DFT results

CsHgScF6 (P312) / DFT-HSE06 / calculated smallest valence-to-conduction band separation at the same k-point 5.43 eV / calculated energy gap including spin-orbit interaction 5.30 eV / calculated minimum vertical band gap in the presence of SOC 5.30 eV
ScTi2Al3 (Imma) / DFT-r2SCAN / stiffness matrix element C<sub>11</sub> 158 GPa / stiffness matrix element C<sub>12</sub> 71.2 GPa / stiffness matrix element C<sub>13</sub> 74.1 GPa / stiffness matrix element C<sub>22</sub> 162 GPa / stiffness matrix element C<sub>23</sub> 72.7 GPa / stiffness matrix element C<sub>33</sub> 155 GPa